Computed values

At the r2SCAN meta-GGA level, RhAl3 in Pm-3m shows a lowest zone-centre optic mode frequency (negative when imaginary) of 146.9 cm-1, an electron-phonon coupling parameter of 0.300 and an electron MFP at 300 K of 12.25 nm.
According to DFT (PBE), CdZnSSe in P3m1 has a lowest zone-centre optic mode frequency (negative when imaginary) of 46.91 cm-1.
According to r2SCAN meta-GGA, hcp hafnium metal in P63/mmc (+1.5% shear, axes [0001] and [11-20]) has a lowest zone-centre optic mode frequency (negative when imaginary) of 85.76 cm-1.
At the MACE-MPA-0 (machine-learned potential) level, CsLiTa2O6 in Amm2 shows a lowest zone-centre optic mode frequency (negative when imaginary) of -113.0 cm-1.
According to SevenNet-0 (machine-learned potential), TiW2CN2 in P-6m2 has a lowest zone-centre optic mode frequency (negative when imaginary) of 82.78 cm-1.
At the DFT-LDA level, NaLi2P in Fm-3m shows a lowest zone-centre optic mode frequency (negative when imaginary) of 195.9 cm-1.
According to DFT (PBEsol), HgMg3S2Se2 in Pmm2 has a lowest zone-centre optic mode frequency (negative when imaginary) of 30.21 cm-1.
At the DFT (PBEsol) level, cubic tripotassium antimonide in Fm-3m shows a lowest zone-centre optic mode frequency (negative when imaginary) of 63.80 cm-1.
According to PET-MAD-S 1.6 (machine-learned potential), TaWGe4 in P4/mmm has a lowest zone-centre optic mode frequency (negative when imaginary) of 119.2 cm-1.
At the SevenNet-0 (machine-learned potential) level, zinc-blende ZnS in F-43m (+1.2% biaxial strain in the (001) plane) shows a lowest zone-centre optic mode frequency (negative when imaginary) of 228.6 cm-1.
At the DFT (PBE) level, Pb2SeTe in P4/mmm (under uniaxial strain of -0.75% in the [110] direction) shows a lowest zone-centre optic mode frequency (negative when imaginary) of -46.50 cm-1.
At the PET-MAD-S 1.6 (machine-learned potential) level, Ca3PSb in Pmm2 shows a lowest zone-centre optic mode frequency (negative when imaginary) of 62.85 cm-1.
According to DFT (PBEsol), NiCoSi2 in P4/mmm has a lowest zone-centre optic mode frequency (negative when imaginary) of 119.8 cm-1.
According to non-SCC DFTB (tight binding), w-BN in P63mc (+2% biaxial strain in the (10-10) plane, other dimensions held) has a lowest zone-centre optic mode frequency (negative when imaginary) of 446.0 cm-1.
According to DFT (PBEsol), WNbMo2 in Fm-3m has a lowest zone-centre optic mode frequency (negative when imaginary) of 187.1 cm-1 and an electron MFP at 300 K of 16.62 nm.
According to DFT (PBEsol), TiNbCN in I41md has a lowest zone-centre optic mode frequency (negative when imaginary) of 207.6 cm-1, a basal-plane resistivity due to electron-phonon scattering at 300 K of 15.64 μΩ-cm, a c-axis ρ_e-ph at 300 K of 38.97 μΩ-cm, an electron-phonon coupling parameter of 0.637 and an electron MFP at 300 K of 4.515 nm.